Simulation summary

Q: What does r2SCAN meta-GGA give for Cu2CdSiTe2S2 in Fmm2, No. 42?
A: The mean phonon frequency (Cu) is 111 cm-1, the mean phonon frequency (Cd) is 90 cm-1, the mean phonon frequency (Si) is 342 cm-1, the mean phonon frequency (Te) is 121 cm-1 and the mean phonon frequency (S) is 249 cm-1.

Q: What does HSE06 + spin-orbit coupling give for holes in ZnHfN2 in P3m1, No. 156?
A: The highest power factor over relaxation time (300 K) is 7.6 ×10¹⁰ W/(m K² s), the highest power factor over relaxation time (600 K) is 28 ×10¹⁰ W/(m K² s) and the highest power factor over relaxation time (900 K) is 62 ×10¹⁰ W/(m K² s).

Q: What does HSE06 hybrid DFT give for calcium orthoborate (Ca3(BO3)2) in P-1, No. 2?
A: The calculated least direct gap is 5.84 eV and the calculated band gap with spin-orbit coupling is 5.84 eV.

Task: estimate the r²SCAN+rVV10 result for ScSbTe3 in R3m, No. 160.
Answer: formation energy -0.8 eV per atom

Q: What does PBE0 give for Sb substituting for Se (site 2 of 4) in In5Ga3Se4S4 in P1 (1 in 8) (remark: doubtful: the run may have ended in a false, metastable or unconverged electronic or spin state)?
A: The calculated widest gap near the Fermi level is 0.455 eV, the calculated gap between filled and empty levels is 0.000 eV, the net spin moment of the cell is 0.500 μB and the largest spin moment on one atom is 0.187 μB.

Q: What does HSE06 hybrid DFT give for BaMgTl2Cl6 in R-3?
A: The calculated band gap is 5.3 eV.

Task: estimate the r2SCAN meta-GGA result for GeRu2O6 in P2/c, No. 13.
Answer: largest atomic moment 0.94 μB and magnetisation 0.00 T

Task: estimate the r²SCAN+rVV10 with HSE06 band edges result for Fm-3m PbSe(100) on Fm-3m MgSe(100).
Answer: valence offset (film less substrate) 0.895 eV and conduction offset (film less substrate) -1.33 eV

Q: What does DD-RSH-CAM with spin-orbit coupling give for Cd2Si2AsP3 in C2, No. 5?
A: The calculated band gap is 1.9 eV.

Task: estimate the r²SCAN with HSE06 band edges result for Ge_Ga in BaGa2Ge2O8 in P2_1/c, No. 14 (4e site at (0.07, 0.69, 0.06), most favorable growth conditions for the defect).
Answer: formation energy with Fermi level at valence band top (charge +1) -3.41 eV and formation energy with Fermi level at valence band top (charge -1) 5.71 eV

Q: What does HSE06 hybrid DFT give for the (100) surface of CuIn2PSe2 in I-4m2 (4.1 Å film)?
A: The calculated band gap is 1.4 eV.

Task: estimate the r2SCAN meta-GGA result for KCu3S2 in R-3m, No. 166.
Answer: net magnetic moment 0.0 μB per atom

Task: estimate the r²SCAN with HSE06 band edges result for Y_i in cubic yttrium oxide in Ia-3, No. 206 (in the growth environment that most promotes this defect).
Answer: formation energy with Fermi level in mid gap -0.14 eV

Q: What does HSE06 hybrid DFT give for Rb2SrNp2O7 in I4/mmm, No. 139?
A: The calculated band gap is 2.4 eV.

Q: What does r2SCAN meta-GGA give for URu2Rh in P4/mmm, No. 123?
A: The resistivity times mean free path along worst axis is 10.4 ×10⁻¹⁶ Ω m².

Task: estimate the r²SCAN with HSE06 band edges result for H_i in 6H-zinc sulfide (in the growth environment that most promotes this defect).
Answer: formation energy with Fermi level at valence band top (charge +1) 0.37 eV and formation energy with Fermi level at valence band top (charge -1) 4.68 eV

Task: estimate the r2SCAN meta-GGA result for Hf2V3Rh in R-3m, No. 166.
Answer: resistivity times mean free path along worst axis 24.4 ×10⁻¹⁶ Ω m²

Q: What does HSE06 + spin-orbit coupling give for electrons in SrCaHf2O6 in Imm2, No. 44?
A: The highest power factor over relaxation time (with a coefficient of at least 100 microvolt per K, 600 K) is 12 ×10¹⁰ W/(m K² s) and the highest power factor over relaxation time (with a coefficient of at least 100 microvolt per K, 900 K) is 30 ×10¹⁰ W/(m K² s).

Task: estimate the DFT (PBEsol) result for Co10Au2In3Bi in Pmmm.
Answer: formation energy 0.3 eV per atom

Task: estimate the DFT (PBEsol) result for GaBN2 in P-4m2, No. 115 ([110] axis strained uniaxially by +2%).
Answer: calculated smallest direct gap 3.375 eV

Q: What does r²SCAN+rVV10 give for Zn3CoTe5 in P6_3/mmc, No. 194 (remark: the magnetic order is undecided)?
A: The largest atomic moment is 1.32 μB, the magnetisation is 0.07 T, the size of the spin polarisation at Fermi level is 4 % and the lead of parallel spins over the best other order is 0.0 meV per magnetic atom.

Q: What does r2SCAN meta-GGA give for Sc4Pd5Al in P4/mmm?
A: The mean Bader basin volume (Sc) is 10.7 Å³, the mean Bader basin volume (Pd) is 24.0 Å³ and the mean Bader basin volume (Al) is 8.7 Å³.

Q: What does PET-OMat-S (machine-learned potential) give for Rb2PbSb2 in Ibam, No. 72?
A: The shear modulus (Hill average) is 3.06 GPa, the Young's modulus (Hill average) is 8.48 GPa, the Poisson's ratio (Hill average) is 0.384, the longitudinal speed of sound in a polycrystal is 1.916 km/s, the transverse speed of sound in a polycrystal is 0.832 km/s and the elastic Debye temperature is 77.73 K.

Task: estimate the r2SCAN meta-GGA result for Cu3Mo2O8(OH)2 in P2_1/c, No. 14.
Answer: net magnetic moment 0.1 μB per atom